Computed values

With r²SCAN, we obtain for hexagonal Hf2Nb4SnC2P3 (No. 187) (partner: Cu(111)) a work of adhesion to Cu(111) by r2SCAN of 3.55 J/m² and a wetting ratio with Cu(111) by r2SCAN of 1.13.